{"compound": "CrSi", "space_group": "P213", "system": "+1% biaxial strain in the (001) plane", "method": "r²SCAN", "density of states within about 0.2 eV of the Fermi level [states/eV per atom]": 0.988, "energy relative to the unstrained cell [meV/atom]": 3.344, "mean in-plane stress, positive in tension [GPa]": 4.490}